Calculated properties

Crystal & Symmetry & Theory & Result \\
\hline
In$_{4}$N$_{3}$As & Pmm2 & HSEsol & cell volume (8 atoms) 140.6 Å³; volume per atom 17.58 Å³ \\
SbPO$_{4}$ & Cmcm & r²SCAN & cell volume 332.9 Å³; number of atoms in the cell 24 \\
SnGe$_{2}$SiSe$_{7}$S & P1 & revPBE0 & cell volume 361.0 Å³; number of atoms in the cell 12; volume per atom 30.09 Å³ \\
FeB-type LaCu & - & GGA-PBEsol & cell volume 187.9 Å³; number of atoms in the cell 8 \\
Hf$_{7}$Pt$_{8}$AlGe$_{8}$ & F$\bar{4}$3m & r²SCAN & cell volume (96 atoms) 1832 Å³ \\
monoclinic LiYO$_{2}$ & P2$_{1}$/c & HSE & cell volume 206.6 Å³; number of formula units Z 4 \\
Cs₂CeI₄Cl₂ & No. 139 & r²SCAN+rVV10 & cell volume (18 atoms) 751.0 Å³ \\
Sc$_{3}$HfNi$_{4}$ & I4/mmm & r²SCAN & cell volume 250.7 Å³; number of formula units Z 2; volume per atom 15.67 Å³ \\